Simulation summary

With DFT (r2SCAN), we obtain for Rh2CaBaH6 (space group P4/mmm) an E_form of -0.57 eV atom⁻¹.
Calculations on WSr2BaO6 (space group R3) with DFT (r2SCAN) yield an E_form of -2.98 eV atom⁻¹.
With DFT (r2SCAN), we obtain for BaGeF6 (space group R-3m) an E_form of -3.37 eV atom⁻¹.
Calculations on Ca2Zr3O8 (space group C2/m) with DFT (r2SCAN) yield an E_form of -3.57 eV atom⁻¹.
With r2SCAN+rVV10, we obtain for HgPSe3 (space group P-31m) an E_form of -0.17 eV atom⁻¹.
Calculations on HfOF2 (space group P21/c) with DFT (PBE) yield an E_form of -3.63 eV atom⁻¹.
Calculations on Hf2LaKS6 (space group C2/m) with DFT (PBEsol) yield an E_form of -1.71 eV atom⁻¹.
With r2SCAN+rVV10, we obtain for Zn9ScSb2 (space group P321) an E_form of -0.08 eV atom⁻¹.
Calculations on beta-In2CdSe4 (space group I-4) with rSCAN (remark: doubtful: it includes the strain energy of another functional's geometry) yield an E_form of -0.72 eV atom⁻¹.
Calculations on C15 Ru2La (space group Fd-3m) with r2SCAN+rVV10 yield an E_form of -0.10 eV atom⁻¹.
With r2SCAN+rVV10, we obtain for In2ZnTe4 (space group P-42m) an E_form of -0.47 eV atom⁻¹.
Calculations on KH2SeI (space group Pmma) with rev-vdW-DF2 yield an E_form of -0.54 eV atom⁻¹.
Calculations on AuRbS (space group Cmcm) with hybrid DFT (HSE06) yield an E_form of -0.83 eV atom⁻¹.
Calculations on Ir2AlGe2 (space group P-3m1) with DFT (r2SCAN) yield an E_form of -0.41 eV atom⁻¹.
With rev-vdW-DF2, we obtain for TiSCl (space group P-3m1) an E_form of -1.56 eV atom⁻¹.
With DFT (PBEsol), we obtain for SnPdMgCu (space group F-43m) an E_form of -0.40 eV atom⁻¹.